- CaMg2Ag4 [I4/mmm, No. 139]: SevenNet-0 (machine-learned potential) conventional cell volume 294.9 Å³, number of atoms in the cell 14
- AgLiBeS2 [I-4m2]: PBEsol conventional cell volume (10 atoms) 149.4 Å³
- LaAu4 [I4/mmm, No. 139]: r²SCAN conventional cell volume 217.4 Å³, number of atoms in the cell 10, volume per atom 21.74 Å³
- Zn2TiSnO6 [R3]: PBEsol conventional cell volume (hexagonal axes) 326.0 Å³, number of formula units Z 3
- CuAl2-type Ta2Ni [I4/mcm, No. 140]: r2SCAN+rVV10 conventional cell volume 183.9 Å³, number of formula units Z 4
- SnSi5 [P3m1, No. 156]: PBE conventional cell volume (Z = 1) 136.4 Å³
- Cs2MgGeS4 [Fddd, No. 70]: r2SCAN+rVV10 conventional cell volume (64 atoms) 1997 Å³
- FeCo7 [P-6m2]: PBEsol conventional cell volume 83.45 Å³, number of formula units Z 1
- HfTa2C3 [I4/mmm, No. 139]: LDA conventional cell volume (12 atoms) 132.4 Å³, volume per atom 11.04 Å³
- Zr2GeC [R3m, No. 160]: r2SCAN+SOC conventional cell volume (hexagonal axes) 199.1 Å³, number of formula units Z 3, volume per atom 16.59 Å³
- LaAuCdAs2 [P3m1, No. 156]: vdW-DF2 conventional cell volume (5 atoms) 143.2 Å³
- InAlCl6 [C2, No. 5]: HSE06+D3 conventional cell volume 406.1 Å³, number of atoms in the cell 16, volume per atom 25.38 Å³